Calculated properties

According to mBEEF, TaNbWMo [F-43m] has a formation energy of -0.13 eV/atom. According to r2SCAN, MgAu3Al [Pmmm] has a formation energy of -0.41 eV/atom.